First-principles data

At the r2SCAN+rVV10 shifted to the HSE06 gap level, K₃Ac₂BiSe₆ (C2/m, monoclinic) shows a direct optical absorption onset E_onset at 1 μm⁻¹ of 3.63 eV, a calculated offset of the absorption onset above the band gap of 0.09 eV, a direct optical absorption onset E_onset at 10 μm⁻¹ of 3.69 eV, a linear absorption coefficient (direct transitions, 589 nm) of 0.00 per μm and a theoretical maximum power conversion efficiency of a 0.5 μm thick solar cell from direct absorption of 0.8 %.
At the r2SCAN+U level, Ac₃NiGa₂O₉ (P-3m1, trigonal) shows a principal EFG component Vzz at the Ni site of 0.13 ×10²¹ V/m², an asymmetry parameter of the electric field gradient at Ni of 0.00, an absolute value of eQV_zz/h at the nickel nucleus of 0.490 MHz, a maximum nickel nuclear quadrupole resonance (NQR) frequency of 0.245 MHz, a principal EFG component Vzz at the Ga site of -0.42 ×10²¹ V/m² and an asymmetry parameter of the electric field gradient at Ga of 0.00.
At the r²SCAN level, Hf4ZnP (I422) shows an average partial charge on hafnium by Bader partitioning of 0.77 e, an average partial charge on zinc by Bader partitioning of -1.25 e and an average partial charge on phosphorus by Bader partitioning of -1.83 e.
At the r2SCAN+rVV10 and r2SCAN level, Ba2TeSe5 (Cm) shows a Fröhlich coupling constant α for electrons of 0.747, a polaron binding energy for electrons of 11 meV, a polaron effective mass m*p (electron) of 0.34 mₑ and a mean polar LO phonon energy of 14 meV.
According to r2SCAN+rVV10, C₁₁H₁₄BrNO₃S (P-1, triclinic) has a minimum hydrogen–nitrogen bond distance d_min of 1.02 Å, a minimum carbon–hydrogen bond distance d_min of 1.08 Å, a minimum carbon–oxygen bond distance d_min of 1.22 Å, a shortest C–C distance of 1.39 Å, a minimum oxygen–sulfur bond distance d_min of 1.43 Å and a minimum carbon–bromine bond distance d_min of 1.90 Å.
According to r2SCAN+rVV10 with HSE06 band edges, the W vacancy in WMoS₄ (P-6m2, hexagonal) (in the growth that favours it most) has an energy of formation for net charge +2 with the electron chemical potential at the VBM of 5.06 eV, an energy of formation for net charge +1 with the electron chemical potential at the VBM of 4.16 eV, an energy of formation for net charge 0 with the electron chemical potential at the VBM of 4.08 eV, an energy of formation for net charge -1 with the electron chemical potential at the VBM of 4.51 eV, an energy of formation for net charge -2 with the electron chemical potential at the VBM of 5.53 eV and an energy of formation for net charge -3 with the electron chemical potential at the VBM of 6.98 eV.
According to r²SCAN, InTa₃O₉ (P2₁/m, monoclinic) has a number of 5s electrons per indium atom in filled states of 0.5, an occupied In 5s band center relative to the valence band maximum of -4.92 eV, a number of 5p electrons per indium atom in filled states of 0.7, an occupied In 5p band center relative to the valence band maximum of -3.46 eV, a number of 5d electrons per tantalum atom in filled states of 2.3 and an occupied Ta 5d band center relative to the valence band maximum of -3.58 eV.
According to r²SCAN, substitutional Sb on the W site in a-WO₃ (mean over sites) (remark: the same calculation in HSE06 failed its lab check; a learned potential made the glass) has an acceptor ionization energy (0/-1) of 0.66 eV, a trap level Et − Ev (-1/-2) of 2.75 eV, a trap level Et − Ev (-2/-3) of 1.68 eV and a trap level Et − Ev (-1/-3) of 2.22 eV.
According to HSE06 + SOC, n-type conduction in elpasolite Cs₂KBiF₆ (remark: The electrons are so heavy that they may hop rather than move in bands, which the calculation assumes) has a maximum S²σ/τ at room temperature of 11 ×10¹⁰ W/(m K² s), a maximum S²σ/τ at 600 K of 14 ×10¹⁰ W/(m K² s) and a maximum S²σ/τ at 900 K of 13 ×10¹⁰ W/(m K² s).
According to r2SCAN+U, KFeMo2O8 (C2/c) has a ΔE to next VB (same spin) of 0.00 eV.
At the r²SCAN level, BaB₅O₇F₃ (Cmc2₁, orthorhombic) shows a B0 of 32 GPa.
At the r2SCAN+rVV10 level, Pd₃VTe₄ (R3m, rhombohedral) shows a mean interband ε″ (800–2500 nm) of 17.
At the r²SCAN level, beta-LaNi₅H₇ shows an average partial charge on lanthanum by Bader partitioning of 1.74 e, an average partial charge on nickel by Bader partitioning of 0.16 e and an average partial charge on hydrogen by Bader partitioning of -0.36 e.
At the r2SCAN+rVV10 level, Sr₃SeS₂ (Immm, orthorhombic) shows an average partial charge on strontium by Bader partitioning of 1.52 e, an average partial charge on selenium by Bader partitioning of -1.49 e and an average partial charge on sulfur by Bader partitioning of -1.53 e.
According to r²SCAN, a (100)-oriented surface of orthorhombic perovskite CdSnO₃ has a γ_surf of 1.36 J m-2.
At the GGA-PBEsol level, BeZnCd₂S₄ (P-42m, tetragonal) shows a harmonic mean of the directional hole effective masses of 0.425 mₑ, a Hill-averaged shear modulus GH of 28.10 GPa, a VRH-averaged elastic modulus E of 74.69 GPa, a largest normal-mode wavenumber at the simulation cell's Brillouin-zone center of 479.3 cm-1, a polycrystalline Poisson's ratio ν (Hill average) of 0.329 and a longitudinal sound speed in the polycrystalline material of 5.019 km s⁻¹.
According to rev-vdW-DF2, 1T-HfS₂ (P-3m1, trigonal) (at 4 GPa) has an average volume per atom of 20.2 A^3/atom.
According to r²SCAN, LaPdBN (P4/nmm, tetragonal) has a maximum ρλ over the transport axes of 15.2 ×10⁻¹⁶ Ω m².
According to r²SCAN, AgBi₂InS₅ (Cmc2₁, orthorhombic) has an elastic stiffness constant C44 of 14.7 GPa, an elastic stiffness constant C55 of 9.8 GPa and an elastic stiffness constant C66 of 12.8 GPa.
At the r²SCAN level, LiYPd2P2 (P-3m1) shows a ratio of absorption cross-section to particle volume for a small sphere suspended in water at wavelengths of 400 to 700 nm of 24 μm²/μm³ and a ratio of absorption cross-section to particle volume for a small sphere suspended in water at wavelengths of 700 to 1350 nm of 11 μm²/μm³.
According to r2SCAN shifted to the HSE06 gap, Sr₂AuRhO₆ (C2/m, monoclinic) has a static refractive index n(0) of 2.56, an electronic dielectric constant of 6.53, an index of refraction at 589 nm of 2.79, a Δn(λ → ∞) of 0.469, a 589 nm birefringence of 1.004 and a direct optical absorption onset E_onset at 1 μm⁻¹ of 1.77 eV.
According to r2SCAN + SOC, Mg₂ScNbO₆ (R3, rhombohedral) has a SOC-induced valence-band spin splitting of 25 meV and a conduction-electron spin splitting of 58 meV.
According to r2SCAN+rVV10, Pbam Y4C5(110) on C2/c SrGeO3(10-1) has a closest atomic contact across the interface of 2.25 Å and an interface dipole potential step ΔV of 0.46 eV.
At the r2SCAN+rVV10 level, LiReO₂F₄ (P-42₁m, tetragonal) shows a density ρ of 5.29 g/cm^3.